Simulation summary

Task: estimate the r²SCAN result for scheelite LuNbO4 (I41/a).
Answer: unit cell volume (Z = 4) 286.4 Å³

Task: estimate the DFT-LDA result for CaF2-type nickel disilicide.
Answer: unit cell volume 153.2 Å³ and number of formula units Z 4

Task: estimate the GGA-PBEsol result for HfZrV2Ge2 (I4mm).
Answer: unit cell volume 195.3 Å³ and number of atoms in the cell 12

Q: What does r²SCAN give for Mg2CoSe3 (Cmc21, No. 36)?
A: The unit cell volume (24 atoms) is 594.7 Å³.